Calculated properties

tetragonal Hf2IrAl8 in P4/mmm
functional: DFT (r2SCAN)
N(EF) including spin-orbit coupling: 0.33 per eV per atom
atomization energy per atom with SOC: 4.83 eV per atom

orthorhombic TaNb3W2Mo6 in Immm
functional: DFT (r2SCAN)
N(EF) including spin-orbit coupling: 0.45 per eV per atom

BaSrHfNbO6 in F-43m
functional: DFT (r2SCAN)
N(EF) including spin-orbit coupling: 0.24 per eV per atom

Hf4NbAl3 in P4/mmm
functional: DFT (r2SCAN)
N(EF) including spin-orbit coupling: 0.27 per eV per atom
atomization energy per atom with SOC: 5.47 eV per atom

η′-Cu6Sn5
functional: DFT (r2SCAN)
N(EF) including spin-orbit coupling: 0.31 per eV per atom

tetragonal NbCoAuZn in P4mm
functional: DFT (r2SCAN)
N(EF) including spin-orbit coupling: 0.40 per eV per atom

tetragonal Ni5AuGa4 in P4/mmm
functional: DFT (r2SCAN)
N(EF) including spin-orbit coupling: 0.46 per eV per atom

Ta2VRu3 in Pmma
functional: DFT (r2SCAN)
N(EF) including spin-orbit coupling: 0.58 per eV per atom
atomization energy per atom with SOC: 6.68 eV per atom

orthorhombic Na4Zn2SnGe in Amm2
functional: DFT (r2SCAN)
N(EF) including spin-orbit coupling: 0.07 per eV per atom

Ca12Ag6Sn in Im-3
functional: DFT (r2SCAN)
N(EF) including spin-orbit coupling: 0.73 per eV per atom

SrCa2SbO6 in R-3
functional: DFT (r2SCAN)
N(EF) including spin-orbit coupling: 0.61 per eV per atom

orthorhombic YPtAl in Pnma
functional: DFT (r2SCAN)
N(EF) including spin-orbit coupling: 0.46 per eV per atom
atomization energy per atom with SOC: 5.51 eV per atom

monoclinic Ba3Pu2MoO9 in P2/m
functional: DFT (r2SCAN)
N(EF) including spin-orbit coupling: 0.20 per eV per atom

Ru4Rh4Pt in I4/mmm
functional: DFT (r2SCAN)
N(EF) including spin-orbit coupling: 0.93 per eV per atom
atomization energy per atom with SOC: 5.63 eV per atom

orthorhombic Ag2Ga3Sn in Cmcm
functional: DFT (r2SCAN)
N(EF) including spin-orbit coupling: 0.34 per eV per atom

rhombohedral Eu3UO6 in R-3
functional: DFT (r2SCAN)
N(EF) including spin-orbit coupling: 1.25 per eV per atom